| formula | symmetry | theory | result |
|---|---|---|---|
| Lu3HgN | Pm-3m | PBE | volume of the unit cell 102.0 Å³; number of formula units Z 1 |
| HfNSc3 | R-3m | r2SCAN | volume of the unit cell (hexagonal axes) 1135 Å³; number of atoms in the cell 60 |
| C6NbTa2Ti3 | P-3m1 | PBEsol | volume of the unit cell (12 atoms) 125.4 Å³; volume per atom 10.45 Å³ |
| Cu3Pd3Sb2 | Pmm2 | PET-OMat-S (machine-learned potential) | volume of the unit cell (Z = 1) 126.2 Å³ |